| Compound | Symmetry | Functional | Lattice constant a [Å] | observed |
|---|---|---|---|---|
| Heusler Co$_2$TiSn | Fm$\bar{3}$m, cubic | LAK | 6.176 | a = 6.073 Å (L2_1) |